Calculated properties

According to MACE-MPA-0 (machine-learned potential), trigonal Co1 Te2 Zn1 [P3m1, no. 156] has a volume of the conventional unit cell (Z = 1) of 107.0 Å³.
According to MS2, hexagonal Be1 K1 P1 [P6̄m2, no. 187] has a volume of the conventional unit cell of 61.74 Å³ and a number of formula units Z of 1.
According to r2SCAN+rVV10, monoclinic Br4 Cs1 Tl1 [P2₁/c, no. 14] has a volume of the conventional unit cell of 882.2 Å³ and a number of atoms in the cell of 24.
At the DFT-LDA level, Hg2STe [I-42d] shows a volume of the conventional unit cell of 444.6 Å³ and a number of formula units Z of 4.
According to GGA-PBEsol, Mg4Au3Ge [C2/m] has a volume of the conventional unit cell of 280.9 Å³ and a number of formula units Z of 2.
At the GGA-PBEsol level, trigonal C1 Hf1 In1 Nb1 [P3̄m1, no. 164] shows a volume of the conventional unit cell of 130.5 Å³ and a number of atoms in the cell of 8.
According to r2SCAN meta-GGA, monoclinic Cu3 O4 P1 [C2/c, no. 15] has a volume of the conventional unit cell of 366.7 Å³ and a number of atoms in the cell of 32.
At the r2SCAN meta-GGA level, orthorhombic Al3 Cu1 Pt1 Rh1 [Pmm2, no. 25] shows a volume of the conventional unit cell (6 atoms) of 98.78 Å³ and a volume per atom of 16.46 Å³.